First-principles data

- CaMgPtSn [Amm2, #38]: r²SCAN shear modulus 35.1 GPa, Young's modulus 89.6 GPa, Poisson ratio 0.28, density 7.02 g/cm³, hydrostatic bulk modulus 66.4 GPa, universal anisotropy index 0.56
- Y2Pt2Ge [C2/c]: r²SCAN states at the Fermi level per eV per atom of its element (Y 4d) 0.75, states at the Fermi level per eV per atom of its element (Pt 5d) 0.16, states at the Fermi level per eV per atom of its element (Ge 4s) 0.042, states at the Fermi level per eV per atom of its element (Ge 4p) 0.31
- Cu(AsF6)F [Imma]: r²SCAN rms displacement along one axis at 298 K (Cu) 0.120 Å, rms displacement along one axis at 298 K (As) 0.137 Å, rms displacement along one axis at 298 K (F) 0.177 Å
- Sc$_2$Fe$_2$Ga$_2$C [C2/m, #12]: r²SCAN elastic constant (C46) -7.8 GPa
- lithium niobite (LiNbO$_2$), Zn$_{\mathrm{Li}}$ defect, 1 of 8 replaced: r²SCAN lattice constant a 2.904 Å, lattice constant c 10.61 Å, mean distance from the doped site to its 6 nearest neighbours 2.121 Å, change in volume per atom 1.653 %
- Si$_2$CN$_4$ [Pc, #7], Cr$_{\mathrm{Si}}$ defect, 1 of 8 replaced: HSE06 theoretical widest gap near the Fermi level 3.134 eV, theoretical gap between filled and empty levels 3.134 eV, net spin moment of the cell 2 μB
- SrCa$_5$Ag$_6$ [P2/m, #10]: r²SCAN colour CIELAB (L*) 83, colour CIELAB (a*) -4, colour CIELAB (b*) 10, colour CIELAB (C*) 11
- Cs$_2$NpNb$_3$O$_{12}$ [R$\bar{3}$m, #166]: r²SCAN electron density of states mass 38 m_e, effective density of conduction states at 300 K 5.8e+21 per cm³, distance to the next conduction band 0.47 eV, hole mass 2.8 m_e, hole density of states mass 7.4 m_e, effective density of valence states at 300 K 5.1e+20 per cm³
- Fe4Ni3Pd [Pmma]: r²SCAN site moments (Pd) 0.30 μB
- film of tetragonal HfO$_2$(100) on TiO$_2$(110) [P4$_2$/mnm]: r2SCAN+rVV10 work of separation 1.47 J/m², shortest distance across 1.73 Å, interface dipole -1.46 eV
- LaAgGaAl$_2$ [Imm2, #44]: r²SCAN bulk modulus 81 GPa
- Pd$_{21}$Ge$_8$ [I4$_1$/a, #88], T/K = 300: r²SCAN frequency below which heat is carried in 100 nm grains (50%) 30 cm-1, frequency below which heat is carried in 100 nm grains (90%) 123 cm-1
- ScNiCuGa [F$\bar{4}$3m, #216]: r²SCAN shear modulus 40.4 GPa, Young's modulus 110 GPa, Poisson ratio 0.36, density 7.06 g/cm³, hydrostatic bulk modulus 131 GPa, universal anisotropy index 0.32
- Ra$_2$SmReO$_6$ [Fm$\bar{3}$m, #225]: r²SCAN sizes of spin moments without 4f moments (with spin-orbit coupling, Re) 0.85 μB
- La2YBi3 [Immm]: r2SCAN+rVV10 volume 35 Å³/atom
- LaAg$_2$IrO$_6$ [P2$_1$/c, #14]: r²SCAN states at Fermi level with spin-orbit coupling 0.43 per eV per atom
- Ca3MgTe4 [P4/mmm], (111) surface, ending in CaTe over CaTe and MgTe, from the bulk band edges: r2SCAN+rVV10 surface electron affinity 2.9 eV
- LaPt6Ge3Si [P-6m2]: r²SCAN electrons per atom (filled shells, La 5d) 2.3, band centre from the Fermi level (filled shells, La 5d) -3.58 eV, electrons per atom (filled shells, La 4f) 0.2, band centre from the Fermi level (filled shells, La 4f) -2.74 eV, electrons per atom (filled shells, Pt 5d) 9.0, band centre from the Fermi level (filled shells, Pt 5d) -4.18 eV
- Ag3RhHfO5 (silver rhodium hafnium oxide) [#12]: r²SCAN energy of formation -1.4 eV/atom
- C13H14FNO6 [P-1]: r2SCAN+rVV10 shifted to the HSE06 gap onset of direct absorption at 1 per μm 3.62 eV, theoretical onset above band gap 0.02 eV, onset of direct absorption at 10 per μm 3.97 eV, direct absorption at 589 nm 0.00 per μm, efficiency of an ideal solar cell 0.5 μm thick by direct absorption 0.7 %
- Ta3WRu [Cmcm]: r²SCAN mean Bader charge (Ta) 0.70 e, mean Bader charge (W) -0.83 e, mean Bader charge (Ru) -1.28 e
- RbCuSe [P-6m2]: vdW-DF elastic constant C33 54.90 GPa, elastic constant C44 18.32 GPa, Poisson's ratio (Hill average) 0.239, longitudinal speed of sound in a polycrystal 3.799 km/s, transverse speed of sound in a polycrystal 2.225 km/s, elastic Debye temperature 239.1 K
- KH$_7$C$_3$O$_3$ [C2/m, #12]: r2SCAN and r2SCAN+rVV10 static permittivity 4
- Mg$_2$AgGa$_7$ [P$\bar{4}$m2, #115]: r²SCAN reflectance (450 nm) 71 %, reflectance (550 nm) 69 %, reflectance (633 nm) 67 %, reflectance (650 nm) 67 %